B2S3 (Cc) / r²SCAN / conventional cell volume (40 atoms) 1562 Å³
Ti2WS2Se4 (P3m1) / GFN1-xTB (tight binding) (remark: doubtful: it relaxed to a cell whose proportions differ from the given one's by over 8%) / conventional cell volume (9 atoms) 164.6 Å³
AgCrF4 (P21/c) / r²SCAN / conventional cell volume 317.8 Å³ / number of formula units Z 4 / volume per atom 13.24 Å³
InGaPAs (I212121) / GGA-PBEsol / conventional cell volume 383.1 Å³ / number of formula units Z 4
AgAuBaSr (F-43m) / WC / conventional cell volume 448.9 Å³ / number of formula units Z 4 / volume per atom 28.06 Å³
ordered Hf0.5Zr0.5O2 (P-4m2) / r²SCAN / conventional cell volume (6 atoms) 66.62 Å³
cubic SZn / r²SCAN / conventional cell volume (8 atoms) 156.6 Å³
CdO2Zn (P3m1) / LDA / conventional cell volume 53.51 Å³ / number of formula units Z 1 / volume per atom 13.38 Å³